DFT results

tetragonal Sn₄S₅ (space group I4/m) / r2SCAN+rVV10 / unscreened intraband plasma energy 3.73 eV / minimum principal-axis bare plasma energy ħω_p,min 3.38 eV / lowest volume plasmon energy E_p 1.26 eV / width of the transparent window on the high-energy side of the plasmon 0.00 eV / fraction of incident sunlight absorbed by an opaque specimen 56 % / visible light transmittance of a 10 nm film 35 %
rhombohedral ZrTiPd₂Si₂ (space group R3m), under biaxial strain of +2.4% in the (112̄0) plane / PET-OMat-S (machine-learned potential) / strain energy E_s 14.23 meV atom⁻¹ / average of the two in-plane principal stresses (tension taken as positive) 5.179 GPa